DFT results

Q: What does r2SCAN+rVV10 give for triclinic Au2InSbSe4 in No. 1?
A: The vibrational contribution to the entropy at 50 K is 91.2 J/(mol K), the vibrational contribution to the entropy at 100 K is 180.0 J/(mol K), the vibrational contribution to the entropy at 200 K is 298.4 J/(mol K), the vibrational contribution to the entropy at 298 K is 373.6 J/(mol K), the vibrational contribution to the entropy at 600 K is 510.4 J/(mol K) and the vibrational contribution to the entropy at 1000 K is 612.0 J/(mol K).

Task: estimate the r2SCAN result for HP-clinoenstatite MgSiO3.
Answer: vibrational contribution to the entropy at 50 K 1.5 J/(mol K), vibrational contribution to the entropy at 100 K 9.0 J/(mol K), vibrational contribution to the entropy at 200 K 36.0 J/(mol K), vibrational contribution to the entropy at 298 K 63.5 J/(mol K), vibrational contribution to the entropy at 600 K 130.5 J/(mol K) and vibrational contribution to the entropy at 1000 K 188.5 J/(mol K)
When MgSiO3 (enstatite, Pbca) is measured, the standard entropy is 16.2 cal/(mol K) (298 K).

Task: estimate the r2SCAN+U result for tetragonal gallium tin molybdenum oxide GaSnMoO6 in No. 102.
Answer: vibrational contribution to the entropy at 50 K 5.4 J/(mol K), vibrational contribution to the entropy at 100 K 29.7 J/(mol K), vibrational contribution to the entropy at 200 K 92.7 J/(mol K), vibrational contribution to the entropy at 298 K 151.2 J/(mol K), vibrational contribution to the entropy at 600 K 282.6 J/(mol K) and vibrational contribution to the entropy at 1000 K 391.5 J/(mol K)

Task: estimate the r2SCAN result for triclinic SrRh2(P2O7)2 in No. 2.
Answer: vibrational contribution to the entropy at 100 K 82 J/(mol K), vibrational contribution to the entropy at 200 K 212 J/(mol K), vibrational contribution to the entropy at 298 K 330 J/(mol K), vibrational contribution to the entropy at 600 K 605 J/(mol K) and vibrational contribution to the entropy at 1000 K 846 J/(mol K)

Q: What does r2SCAN give for Ti2Ni2AlSb in I-42d?
A: The vibrational contribution to the entropy at 50 K is 7.2 J/(mol K), the vibrational contribution to the entropy at 100 K is 36.6 J/(mol K), the vibrational contribution to the entropy at 200 K is 103.8 J/(mol K), the vibrational contribution to the entropy at 298 K is 154.8 J/(mol K), the vibrational contribution to the entropy at 600 K is 253.8 J/(mol K) and the vibrational contribution to the entropy at 1000 K is 328.8 J/(mol K).

Q: What does r2SCAN+rVV10 give for tetragonal rubidium lithium selenide RbLiSe in No. 129?
A: The vibrational contribution to the entropy at 50 K is 17.1 J/(mol K), the vibrational contribution to the entropy at 100 K is 44.4 J/(mol K), the vibrational contribution to the entropy at 200 K is 84.6 J/(mol K), the vibrational contribution to the entropy at 298 K is 111.6 J/(mol K), the vibrational contribution to the entropy at 600 K is 162.0 J/(mol K) and the vibrational contribution to the entropy at 1000 K is 199.8 J/(mol K).

Task: estimate the r2SCAN+rVV10 result for cubic ordered InAs0.75P0.25 in No. 215.
Answer: vibrational contribution to the entropy at 50 K 11.6 J/(mol K), vibrational contribution to the entropy at 100 K 28.6 J/(mol K), vibrational contribution to the entropy at 200 K 55.2 J/(mol K), vibrational contribution to the entropy at 298 K 73.4 J/(mol K), vibrational contribution to the entropy at 600 K 107.0 J/(mol K) and vibrational contribution to the entropy at 1000 K 132.4 J/(mol K)

Task: estimate the r2SCAN result for yuanjiangite (AuSn).
Answer: vibrational contribution to the entropy at 50 K 22.0 J/(mol K), vibrational contribution to the entropy at 100 K 48.0 J/(mol K), vibrational contribution to the entropy at 200 K 79.8 J/(mol K), vibrational contribution to the entropy at 298 K 99.2 J/(mol K), vibrational contribution to the entropy at 600 K 133.8 J/(mol K) and vibrational contribution to the entropy at 1000 K 159.2 J/(mol K)
Experimentally, it has a standard entropy of 23.22 cal/(mol K) (298.15 K).